Task: estimate the DFT-PBEsol result for Sc2O2Se (P-3m1).
Answer: mean electron mass 0.74 m_e